Q: What does r2SCAN+D4 give for Sb2Te2S in R-3m?
A: The sliding energy barrier is 1.75 meV/Å² and the interlayer sliding barrier (at the harder gap if there are two) is 1.75 meV/Å².

Task: estimate the r2SCAN with HSE06 band edges result for magnesium at the gallium position (Mg_Ga) in Ga3AlO6 in #148 (6c site at fractional coordinates (0, 0, 0.18), growth optimized for forming this defect).
Answer: defect formation energy of the +3 charge state for E_F at the valence band edge 2.12 eV, defect formation energy of the +1 charge state for E_F at the valence band edge 1.75 eV, defect formation energy of the 0 charge state for E_F at the valence band edge 1.92 eV and defect formation energy of the -1 charge state for E_F at the valence band edge 3.22 eV

Q: What does DFT (r2SCAN) give for RhIr2Pd in #166 (remark: metallic, and in good metals electrons carry most of the heat)?
A: The B/G ratio is 1.97, the P-wave velocity V_P is 5.40 km s⁻¹, the shear sound velocity is 2.97 km s⁻¹, the average sound velocity is 3.31 km s⁻¹, the θ_Debye is 407 K and the minimum phonon thermal conductivity is 1.1 W/(m K).

Q: What does DFT (r2SCAN) give for Rb4YNp3O12 in #229?
A: The CBM effective mass is 2.70 mₑ.

Q: What does r2SCAN+rVV10 with HSE06 band edges give for orthorhombic ScAlN2(010) [wurtzite (10-10)]/cubic SiC2N4(110), lattice match 2?
A: The E_v(ScAlN2) - E_v(SiC2N4) is 1.08 eV and the E_c(ScAlN2) - E_c(SiC2N4) is -0.277 eV.

Task: estimate the DFT (r2SCAN) result for Ag2HgO4 in #88.
Answer: basal-plane hole effective mass 3.2 mₑ and hole eff. mass (c direction) 9.4 mₑ

Task: estimate the DFT (r2SCAN) result for the (10-11) surface of YPd2Ga3 in P6/mmm (ending in half a plane of Pd over Ga and, on the other side, ending in half a plane of Pd over YGa2).
Answer: averaged surface energy E_surf 1.45 J m-2 and isotropic part of the mean tensile surface stress 1.6 N/m

Task: estimate the r2SCAN and r2SCAN+rVV10 result for SrLaCuSe2S in #63.
Answer: highest longitudinal-optic (LO) polar mode frequency 293 cm-1

Task: estimate the DFT (r2SCAN) result for CaZnPF in #129 (at T = 300 K).
Answer: ω at 50% κ_ph accumulation (100 nm grains) 87 cm-1 and ω at 90% κ_ph accumulation (100 nm grains) 243 cm-1

Q: What does r2SCAN+rVV10 with HSE06 band edges give for cubic Cu3NbS4(100)/orthorhombic Gd3NbO7(010) (remark: 4f levels left out)?
A: The E_v(Cu3NbS4) - E_v(Gd3NbO7) is 1.81 eV and the E_c(Cu3NbS4) - E_c(Gd3NbO7) is 0.127 eV.

Task: estimate the r2SCAN + SOC result for holes in Li2O2 in #189.
Answer: 900 K Seebeck coefficient when doped to 1e+18 carriers per cubic centimeter 818 uV/K, 900 K Seebeck coefficient when doped to 1e+19 carriers per cubic centimeter 620 uV/K, 900 K Seebeck coefficient when doped to 1e+20 carriers per cubic centimeter 422 uV/K and 900 K Seebeck coefficient when doped to 1e+21 carriers per cubic centimeter 231 uV/K

Q: What does DFT (r2SCAN) give for MgZrIn2 in #123?
A: The electronic DOS at the Fermi energy is 0.30 per eV per atom.

Q: What does r2SCAN+rVV10 shifted to the HSE06 gap give for Ba2Mg2P3 in #12?
A: The calculated absorption onset relative to the band gap is 0.14 eV, the direct optical absorption onset E_onset at 10 μm⁻¹ is 2.23 eV, the direct contribution to the absorption coefficient at 589 nm is 5.4 per μm and the photovoltaic efficiency limit of a 0.5 μm film from direct optical transitions is 22.9 %.

Q: What does SCAN+rVV10 give for Ba2TlVO6 in Fm-3m?
A: The formation energy is -2.52 eV/atom.

Q: What does DFT (r2SCAN) give for RbUO3Cl in P21/m?
A: The bulk elastic modulus is 26 GPa.

Task: estimate the r2SCAN with HSE06 band edges result for the oxygen self-interstitial (O_i) in LaY7O12 in #15.
Answer: transition level ε(+/0) measured from the VBM 0.80 eV, transition level ε(+/0) measured down from the CBM 4.77 eV, transition level ε(0/2−) measured from the VBM 1.87 eV and transition level ε(0/2−) measured down from the CBM 3.70 eV